DFT results

## Cd2TeO in P-4m2
r2SCAN results
unit cell volume (Z = 1): 95.36 Å³

## trigonal TiRuCN in P-3m1
r2SCAN results
unit cell volume (Z = 2): 80.77 Å³

## orthorhombic LaNiSn in Pnma
PBEsol results
volume of the conventional unit cell (12 atoms): 258.1 Å³

## tetragonal Pd2Ni3 in I4/mmm
MEAM (force field) results
unit cell volume: 125.8 Å³
number of formula units Z: 2

## CaIrO3-type Al2O3 in Cmcm
MACE-MPA-0 (machine-learned potential) results
cell volume (20 atoms): 168.6 Å³
volume per atom: 8.431 Å³

## TaReB in Cmcm
r2SCAN results
cell volume V (12 atoms): 148.7 Å³

## Bi5Te4I in R3m
r2SCAN+D4 results
volume of the unit cell (hexagonal axes): 1098 Å³
number of formula units Z: 3

## Nb3In in Pm-3n
PBEsol results
cell volume V: 145.4 Å³
number of formula units Z: 2
volume per atom: 18.18 Å³

## trigonal Pb2(BO3)F in P321
r2SCAN+rVV10 results
cell volume: 105.6 Å³
number of formula units Z: 1
volume per atom: 15.09 Å³

## cubic Laves phase NbCr2
PBEsol results
unit-cell volume (24 atoms): 324.0 Å³

## rhombohedral NaLaO2 in R-3m
r2SCAN results
conventional cell volume (hexagonal axes): 192.4 Å³
number of formula units Z: 3

## Al4CS2O2 in Cmc21
PBEsol results
volume of the unit cell: 587.5 Å³
number of atoms in the cell: 36